Calculated properties

* orthorhombic FeCo4Pt6Rh in Pmm2: DFT (LDA) electronic density of states near the Fermi level (within about 0.4 eV) 1.288 states/eV per atom, spin polarisation in the vicinity of the Fermi level -32.93 %, highest spin moment of any atom 2.803 μ_B
* tetragonal Li4Tl3Pb in I4/mmm: DFT-r2SCAN CIELAB lightness 97, CIE 1976 a* coordinate 0.00, b* value 1, CIELAB chroma C* 1
* orthorhombic CsP4N7 in Pnma: DFT-r2SCAN frequency ω of the strongest infrared-active mode 1176 1/cm, absolute infrared intensity of the most intense band 4354 km/mol, combined IR intensity of all vibrational modes 18455 km/mol, wavenumber of the highest-lying longitudinal polar phonon 1373 1/cm
* Nb2TiMo in Cmm2: DFT-r2SCAN bulk resistivity at room temperature 45.2 μΩ-cm
* NbS2I2 in C2/m: r2SCAN+rVV10 Nb-site Vzz 6.99 ×10²¹ V/m², Nb quadrupolar asymmetry parameter ηQ 0.15, modulus of the niobium nuclear quadrupole coupling e²Qq/h 54.1 MHz, highest Nb NQR frequency 9.00 MHz, I-site Vzz -40.8 ×10²¹ V/m², I quadrupolar asymmetry parameter ηQ 0.71
* monoclinic Ba2ScTcO6 in C2/m: DFT-r2SCAN net magnetic moment μ 0.00 μB/atom
* CsCl-type YAl: DFT-r2SCAN Drude plasma energy ħΩ_p 3.78 eV, square root of the mean-square Fermi velocity 6.29 ×10⁵ m/s, ρ0 × λ 22.9 ×10⁻¹⁶ Ω m²
* monoclinic Mn4Pd5Pt in C2/m: DFT-r2SCAN manganese 3d density of states at the Fermi energy per eV per manganese atom 0.17, palladium 4d density of states at the Fermi energy per eV per palladium atom 0.21, platinum 5d density of states at the Fermi energy per eV per platinum atom 0.24
* tetragonal TiMnRh4Zn2 in P4/mmm: DFT-r2SCAN net magnetic moment μ 0.00 μB/atom
* orthorhombic In3Ga2AlSb6 in Pmm2: DFT-HSE06 calculated minimum direct band gap 0.665 eV
* cubic Cs2NaNpBr6 in Fm-3m: r2SCAN+rVV10 E above hull 17 meV per atom, cohesive energy per atom 3.63 eV atom⁻¹, volumetric mass density 4.52 g/cm³, E_form (SOC) -1.960 eV atom⁻¹
* orthorhombic TiNb5 in Cmmm, at 10 GPa: DFT-PBEsol V/N 16.4 A^3/atom
* hexagonal Mg3Ru2PdSn3 in P-62m: DFT-r2SCAN Drude plasma energy ħΩ_p 3.63 eV, square root of the mean-square Fermi velocity 4.70 ×10⁵ m/s, ρ0 × λ 18.6 ×10⁻¹⁶ Ω m², lowest free-carrier plasma energy 3.26 eV, largest principal plasma frequency 3.79 eV, electrical resistivity times electron mean free path (ρ·λ) for transport along the best axis 17.9 ×10⁻¹⁶ Ω m²
* trigonal B4P3Sb in P3m1, +1% [1-100] uniaxial strain: GFN1-xTB (tight binding) lowest ω_opt(Γ) (< 0 if imaginary) 88.85 1/cm
* orthorhombic Al5NAs4 in Imm2: DFT-HSE06 V/N 19.7 A^3/atom
* tetragonal Pt5Ni2 in I4/mmm, +1.5% [110] uniaxial strain: DFT-PBEsol a-axis lattice constant 2.754 Å, length of lattice vector c 25.46 Å, volumetric mass density 18.80 g/cm³, nearest-neighbor distance averaged over all atoms 2.596 Å, shortest Pt nearest-neighbour distance 2.565 Å, maximum distance from Pt to its first-shell neighbors 3.100 Å
* Ga2AlP2As in P-3m1, at 3 GPa: MACE-MPA-0 (machine-learned potential) (remark: without LO-TO splitting) top zone-centre optical mode 251 1/cm
* Y2CS in R-3m: DFT-PBEsol V/N 18.4 A^3/atom
* tetragonal RuGa3 in P42/mnm, C on the Ga site, 4c site at fractional coordinates (0, 0.5, 0), growth optimized for forming this defect: r2SCAN with HSE06 band edges (remark: further charges may be stable) formation energy in the +1 charge state with the Fermi level at the valence band maximum 2.65 eV, formation energy in the 0 charge state with the Fermi level at the valence band maximum 3.45 eV
* Bi2O2Te in I4/mmm: DFT-r2SCAN volumetric mass density 9.43 g/cm³, energy relative to competing phases -7 meV per atom, cohesive energy per atom 3.46 eV atom⁻¹
* amorphous GeO2, interstitial O: DFT-HSE06 (remark: this method missed its lab check; a learned potential made the glass; often inside a band) σ[ε_vert(-1→-2) − E_VBM] over sites 0.90 eV
* orthorhombic Sc4OSe3 in Cmmm: DFT-r2SCAN calculated bandgap energy 0.00 eV
* RuIr3Ga4 in Pmmm: DFT-r2SCAN stiffness coefficient c11 387 GPa, stiffness coefficient c12 171 GPa, stiffness coefficient c13 168 GPa, stiffness coefficient c22 372 GPa, stiffness coefficient c23 191 GPa, stiffness coefficient c33 367 GPa
* tetragonal scandium niobate in I41/a: DFT-r2SCAN average on-site force constant of Sc 185 N/m, average on-site force constant of Nb 568 N/m, average on-site force constant of O 228 N/m
* Si0.90625Sn0.09375/Si0.4375Ge0.5625 on Si0.5Ge0.5(001): HSE06+SOC calculated bandgap of Si0.90625Sn0.09375 0.839 eV, calculated bandgap of Si0.4375Ge0.5625 0.966 eV
* tetragonal CuIn3As2Te2 in P-4m2, Mn on the Cu site, sublattice concentration 1/4: DFT-HSE06 (remark: doubtful) ΔE_sub 0.07 eV
* BaCu4Sb2 in R-3m: DFT-r2SCAN electronic DOS at the Fermi energy 0.34 per eV per atom
* orthorhombic SrAgAu in Pnma: DFT-r2SCAN calculated energy gap including spin-orbit interaction 0.00 eV
* Ba0.5Pb0.5Sn0.75Ti0.25O3/BaSn0.5Hf0.5O3, strained to Ba0.5Pb0.5Sn0.75Ti0.25O3 (001): a dielectric-dependent hybrid+SOC (remark: this method failed a lab check: barrier for electrons) barrier height for electrons going from Ba0.5Pb0.5Sn0.75Ti0.25O3 to BaSn0.5Hf0.5O3 2.257 eV
* 21H-silicon carbide, mobile electrons: r2SCAN+SOC thermoelectric power at 600 K and a carrier density of 1e+18 cm⁻³ -497 uV/K, thermoelectric power at 600 K and a carrier density of 1e+19 cm⁻³ -298 uV/K, thermoelectric power at 600 K and a carrier density of 1e+20 cm⁻³ -107 uV/K
* monoclinic NdRuSi2 in P21/m: DFT-r2SCAN relative increase in electrical resistivity with temperature at 300 K 0.38 % per K, volume resistivity at 77 K 4.9 μΩ-cm, 300 K resistivity of a 8 nm line along the most conductive of the three axes 51 μΩ-cm, current-weighted MFP at 300 K 6.8 nm, Drude momentum relaxation time at 300 K 10 fs, electronic thermal conductivity κe at 300 K estimated using the Wiedemann-Franz law 21 W/m-K
* tetragonal AgAlSiTe4 in I-4, absolute temperature 600 K: r2SCAN+rVV10 frequency below which phonons contribute 50% of κL 26 1/cm, frequency below which phonons contribute 90% of κL 64 1/cm